Calculated properties

compound  space group  functional  result
Ni2CuIn  F-43m  r²SCAN  conventional cell volume 208.4 Å³; number of atoms in the cell 16
TiPdNiAl  F-43m  r2SCAN+rVV10  unit-cell volume (Z = 4) 219.2 Å³
Pd2PtLa2  Immm  GGA-PBEsol  cell volume 220.9 Å³; number of atoms in the cell 10
TiSiO4  Cmmm  rigid-ion Morse (force field)  unit cell volume 112.4 Å³; number of formula units Z 2; volume per atom 9.369 Å³
Ti5HfSb2  P-4m2  GGA-PBE  unit cell volume 147.8 Å³; number of formula units Z 1; volume per atom 18.47 Å³
MgGe3Se6  R3  r2SCAN+rVV10  cell volume (hexagonal axes) 715.2 Å³; number of atoms in the cell 30; volume per atom 23.84 Å³
GaZn2Pd4Mg  Cmmm  r²SCAN  unit cell volume 693.5 Å³; number of atoms in the cell 48; volume per atom 14.45 Å³
Ca2Pb3As3O12Br  P63/m  HSE06  unit-cell volume (42 atoms) 664.7 Å³